DFT-LDA predicts that Rb2KIrO6 (Fm-3m) has a cell volume (Z = 4) of 641.3 Å³ and a volume per atom of 16.03 Å³.

HSE06 hybrid DFT predicts that orthorhombic Pd2 Sn1 (No. 36) has a cell volume of 411.1 Å³, a number of formula units Z of 8 and a volume per atom of 17.13 Å³.

LAK predicts that rhombohedral Bi1 O3 Ru1 (No. 161) (remark: doubtful: it relaxed to a cell whose proportions differ from the given one's by over 8%) has a cell volume (hexagonal axes, 30 atoms) of 392.1 Å³.

PET-OMat-S (machine-learned potential) gives MnTi2S4 (C2/m) a cell volume of 239.9 Å³, a number of formula units Z of 2 and a volume per atom of 17.14 Å³.

DFT (PBEsol) gives orthorhombic Ag2 Hg1 S2 Se2 Si1 (No. 42) a cell volume of 747.3 Å³, a number of formula units Z of 4 and a volume per atom of 23.35 Å³.

r²SCAN+rVV10 gives monoclinic Cd1 Cl2 Ge2 O2 (No. 12) a cell volume (Z = 2) of 266.6 Å³.

DFT-LDA gives cubic Ba2 O6 Ti1 W1 (No. 225) a cell volume of 501.5 Å³ and a number of formula units Z of 4.

DFT-LDA predicts that tetragonal N1 Sc1 (No. 136) has a cell volume (8 atoms) of 111.7 Å³.

HSE06 hybrid DFT gives cubic Ni1 Ru1 Sc2 (No. 225) a cell volume (Z = 4) of 255.2 Å³.

MACE-MPA-0 (machine-learned potential) predicts that HfTaC2 (P4/mmm) has a cell volume of 47.16 Å³ and a number of formula units Z of 1.

r²SCAN+rVV10 gives orthorhombic Bi1 Br1 O1 (No. 62) a cell volume of 260.6 Å³ and a number of atoms in the cell of 12.

HSE06 hybrid DFT gives rhombohedral Ba2 Bi1 Eu1 O6 (No. 148) a cell volume (hexagonal axes, Z = 3) of 483.3 Å³ and a volume per atom of 16.11 Å³.